Calculated properties

r2SCAN meta-GGA run on AuAs₂ in Pa3̄ finished: unit cell volume (Z = 4) = 244.6 Å³, volume per atom = 20.38 Å³
DFT-LDA run on MgZrN₂ in R3̄m finished: unit cell volume (hexagonal axes, 12 atoms) = 134.0 Å³, volume per atom = 11.16 Å³